Ta5WRu4 (P4/mmm)
functional: r2SCAN+D3(BJ)
cell volume V: 157.6 Å³
number of atoms in the cell: 10

monoclinic Rb2W2O7 (P2_1/c)
functional: r2SCANh
cell volume V: 338.8 Å³
number of atoms in the cell: 22

tetragonal TiNbSb (I4mm)
functional: MACE-MPA-0 (machine-learned potential)
cell volume V (6 atoms): 112.1 Å³

tetragonal CsScO2 (I-42d)
functional: DFT (r2SCAN)
cell volume V: 331.0 Å³
number of formula units Z: 4

orthorhombic Ca2Cu3Zn4 (Fmmm)
functional: DFT (r2SCAN)
cell volume V: 607.7 Å³
number of atoms in the cell: 36

BaY2O4 (Fd-3m)
functional: DFT (r2SCAN)
cell volume V: 986.9 Å³
number of atoms in the cell: 56

rhombohedral Na2HSI (R3m)
functional: HSE06+D3
cell volume V (hexagonal axes, Z = 3): 325.7 Å³
volume per atom: 21.71 Å³

orthorhombic NbTa2W3 (Cmm2)
functional: r2SCAN+SOC
cell volume V (12 atoms): 202.3 Å³

monoclinic ordered Ni5Sn0.5Si0.5 (C2/m)
functional: DFT (r2SCAN)
cell volume V (24 atoms): 268.9 Å³
volume per atom: 11.20 Å³

monoclinic ReOF4 (C2/c)
functional: rVV10
cell volume V: 1371 Å³
number of formula units Z: 16
volume per atom: 14.28 Å³

rhombohedral KNbO3 (R3m)
functional: TM
cell volume V (hexagonal axes): 196.3 Å³
number of atoms in the cell: 15

orthorhombic ZrNbAs (Pmmn)
functional: DFT (r2SCAN)
cell volume V (6 atoms): 110.3 Å³

Fe6BGe2 (P-62m)
functional: MACE-MPA-0 (machine-learned potential)
cell volume V (Z = 1): 100.8 Å³

monoclinic Y3BiTe2 (C2/m)
functional: DFT-PBEsol
remark: doubtful: it relaxed to a cell whose proportions differ from the given one's by over 8%
cell volume V: 346.2 Å³
number of formula units Z: 2

trigonal ordered Si0.375Ge0.625 (P3m1)
functional: SevenNet-l3i5 (machine-learned potential)
cell volume V (8 atoms): 179.8 Å³
volume per atom: 22.47 Å³

monoclinic LiAlAs2O7 (C2)
functional: DFT (r2SCAN)
cell volume V (22 atoms): 237.6 Å³
volume per atom: 10.80 Å³

InAlTe3 (Cc)
functional: hybrid DFT (HSE06)
cell volume V (20 atoms): 698.5 Å³

monoclinic P2Se3 (C2)
functional: optB86b-vdW
cell volume V: 500.4 Å³
number of atoms in the cell: 20

orthorhombic MgAgZn2 (Cmmm)
functional: BEEF-vdW
cell volume V (8 atoms): 141.2 Å³
volume per atom: 17.65 Å³

Ga6PAs5 (P3m1)
functional: GFN1-xTB (tight binding)
cell volume V: 285.6 Å³
number of atoms in the cell: 12

cubic ReCo2 (Fd-3m)
functional: DFT (r2SCAN)
cell volume V (Z = 8): 284.4 Å³

PbCdBr2I2 (P-1)
functional: r2SCAN+rVV10
cell volume V: 214.2 Å³
number of formula units Z: 1

rhombohedral Mn2Fe2Co (R-3m)
functional: DFT (r2SCAN)
cell volume V (hexagonal axes, 15 atoms): 190.1 Å³

rhombohedral Zn2Ni(BF4)2F6 (R-3)
functional: r2SCAN+rVV10
cell volume V (hexagonal axes, 57 atoms): 625.3 Å³